- monoclinic Na<sub>3</sub>NdSc<sub>2</sub>Te<sub>6</sub> in C2/m, No. 12, Na-site Mg, 2a site (0, 0, 0), most favorable growth conditions for the defect: r2SCAN+rVV10 with HSE06 band edges formation energy (E<sub>F</sub> = E<sub>g</sub>/2) -0.11 eV